DFT results

With LDA, we obtain for AlGa2InAsSb3 (Cm) a v_L (polycrystal) of 4.316 km/s, an aggregate shear-wave velocity V_S of 2.455 km/s and a Debye temperature from elastic constants of 268.2 K.
With PET-OMat-S (machine-learned potential), we obtain for LiVPtZn (F-43m) a v_L (polycrystal) of 4.882 km/s, an aggregate shear-wave velocity V_S of 2.442 km/s and a Debye temperature from elastic constants of 341.9 K.